Simulation summary

| formula | space group | functional | density of electronic states at εF [per eV per atom] |
|---|---|---|---|
| CaLa4Mg5 | P4/mmm | r2SCAN meta-GGA | 0.81 |
| ZrRh | Pnma | r2SCAN meta-GGA | 0.41 |
| divanadium phosphide | Pnma | r2SCAN meta-GGA | 0.64 |
| CaNi6Ga6 | Immm | r2SCAN meta-GGA | 0.51 |
| CoPd3Pt4 | I4/mmm | r2SCAN meta-GGA | 0.89 |
| Ta2BP | P63/mmc | r2SCAN meta-GGA | 0.21 |
| Zr5RhSb3 | P63/mcm | r2SCAN meta-GGA | 0.87 |
| Y4AuTeSe2 | P2/m | r2SCAN+rVV10 | 0.51 |
| Ba3MnN3 | P63/m | r2SCAN meta-GGA | 0.33 |
| CaPd10P3 | Fm-3m | r2SCAN meta-GGA | 0.22 |
| NbMnGa2 | P4/mmm | r2SCAN meta-GGA | 0.29 |
| Mo5NiRh6 | Immm | r2SCAN meta-GGA | 0.64 |